| Compound | Space group | System | Method | Remark | Result |
|---|---|---|---|---|---|
| orthorhombic Ca3Cu2Ge3 | Cmcm, No. 63 | - | r²SCAN | - | density 4.74 g/cm³; energy above competing phases 21 meV/atom; cohesive energy 3.77 eV/atom; states at Fermi level 0.37 per eV per atom |
| orthorhombic Au2BaGeS4 | C222_1, No. 20 | - | r²SCAN | - | bulk modulus 34 GPa |
| orthorhombic La5Y3 | Pmmm, No. 47 | - | r²SCAN | - | resistivity times mean free path along worst axis 41.5 ×10⁻¹⁶ Ω m² |
| hexagonal Al3IrTi2 | P6_3/mmc, No. 194 | - | r²SCAN | - | interband ε2 (3 eV) 12; interband ε2 (5 eV) 9.9 |
| rhombohedral NpPo | R-3m, No. 166 | - | r²SCAN+rVV10 | - | net magnetic moment 0.0 μB per atom |
| Mn2Co3 | R-3m | - | GGA-PBEsol | - | density of states within about 0.2 eV of the Fermi level 1.299 states/eV per atom; spin polarisation near the Fermi level 10.54 %; largest spin moment on one atom 2.340 μB |
| TaAlN2 | P3m1 | (11-20) surface, 9.3 Å film | PET-OMat-S (machine-learned potential) | - | surface energy 1.4 J/m² |
| monoclinic AgGa3Sc3 | C2/m, No. 12 | - | r²SCAN | - | plasma frequency 2.59 eV; rms Fermi velocity 2.70 ×10⁵ m/s; resistivity times mean free path 22.4 ×10⁻¹⁶ Ω m²; lowest plasma frequency 2.09 eV; highest plasma frequency 2.95 eV; resistivity times mean free path along best axis 19.0 ×10⁻¹⁶ Ω m² |
| RhTe | P63/mmc | - | r²SCAN | - | absorption of a small sphere in water (400 to 700 nm) 28 μm²/μm³; absorption of a small sphere in water (700 to 1350 nm) 4.8 μm²/μm³ |
| hexagonal CsF6Ga3O6Se2 | P6_3mc, No. 186 | - | r²SCAN | - | mean Bader basin volume (Cs) 35.9 Å³; mean Bader basin volume (Ga) 6.6 Å³; mean Bader basin volume (Se) 16.4 Å³; mean Bader basin volume (O) 15.1 Å³; mean Bader basin volume (F) 14.0 Å³ |
| orthorhombic CrN6Ti3Zr2 | Amm2, No. 38 | neutral vacancy on the nitrogen sublattice (VN) (site 3 of 6), cell size N_atoms = 24 | r²SCAN | - | density of states within about 0.4 eV of the Fermi level 0.365 states/eV per atom; spin polarisation near the Fermi level -0.51 %; net spin moment of the cell 5.499 μB; largest spin moment on one atom 2.866 μB |
| SiBr2Cl2 | C2/c | - | r²SCAN+rVV10 | - | nearest neighbours (Si–Cl) 2.03 Å; nearest neighbours (Si–Br) 2.19 Å |
| trigonal Al2Ge2In | P-3m1, No. 164 | - | r²SCAN | - | mean interband ε2 from 800 to 2500 nm 22 |
| Np(BH4)3 | Fm-3c | - | r²SCAN | - | mean Bader basin volume (Np) 19.2 Å³; mean Bader basin volume (B) 3.5 Å³; mean Bader basin volume (H) 9.7 Å³ |
| monoclinic AgBSe2 | C2/m, No. 12 | - | r²SCAN+rVV10 | - | formation energy 0.0 eV per atom |
| orthorhombic CuGaNiPt | Pmmm, No. 47 | - | r²SCAN | - | unscreened plasma energy of free electrons 4.15 eV; least unscreened plasma energy over polarisations 3.42 eV; lowest plasmon 17.14 eV; plasmonic quality −ε1/ε2 at 633 nm 0.35; sunlight absorbed by an opaque piece 36 %; daylight through a 10 nm film 22 % |
| orthorhombic Ag2CsSbSe4 | I222, No. 23 | - | r²SCAN+rVV10 | - | electrons per atom (filled shells, Sb 5p) 2.6; electrons per atom (filled shells, Se 4p) 4.7; band centre from the valence band top (filled shells, Se 4p) -2.69 eV |
| triclinic C9H6EuN3O7 | P-1, No. 2 | - | r²SCAN+rVV10 | - | electron mass within layers 9.5 m_e; electron density of states mass 8.7 m_e; effective density of conduction states at 300 K 6.5e+20 per cm³; distance to the next conduction band of its spin 0.01 eV; distance to the conduction bottom of the other spin 2.18 eV; hole mass 9.9 m_e |
| tetragonal Br2Ca2Cu3O4 | I4/mmm, No. 139 | - | r²SCAN | - | mean electron effective mass 1.20 electron masses |
| CaMn5P3 | Cmcm | - | r²SCAN | - | states at the Fermi level 0.44 per eV per atom |
| B19 TiPd | Pmma | - | vdW-DF3-opt2 | - | net magnetic moment 0.0 μB per atom |
| monoclinic AsSeTe | C2/m, No. 12 | electron carriers | r²SCAN + SOC | The undoped crystal's own electrons and holes change the coefficient by 10 μV/K or more up to 10¹⁸ per cm³ at 300 K, up to 10¹⁹ at 600 K and up to 10²⁰ at 900 K, and the second set's often at heavier doping and lower temperature too. Those values, of which some even have their sign reversed, hang on the gap, and on giving electrons and holes the same relaxation time. r2SCAN usually makes a gap too narrow. HSE06 gives these bands a gap of 0.43 eV | highest power factor over relaxation time (with a coefficient of at least 100 microvolt per K, 300 K) 15 ×10¹⁰ W/(m K² s) |
| tetragonal InPd2SbTi2 | I-42d, No. 122 | at a temperature of 600 K | r²SCAN | - | frequency below which heat is carried (50%) 51 cm-1; frequency below which heat is carried (90%) 106 cm-1 |
| MnScIrO6 | P-31c | at 300 K | r²SCAN+U | metallic, and in good metals electrons carry most of the heat; the lattice part leaves out scattering by electrons, so may be too high | lattice thermal conductivity 7.0 W/(m K); isotopically pure lattice thermal conductivity 7.0 W/(m K); lattice thermal conductivity in 100 nm grains 5.1 W/(m K); lattice thermal diffusivity 2.3 mm²/s; isochoric heat capacity 3.02 MJ/(m³ K); heat capacity weighted anharmonic linewidth percent of frequency 1.7 |